Simulation summary

formula, symmetry, method, remark, minimum same-k energy spacing from the lowest conduction band to the next near the conduction band minimum in HSE06 [eV]
In4GaN5, P21, HSE06, or more, 3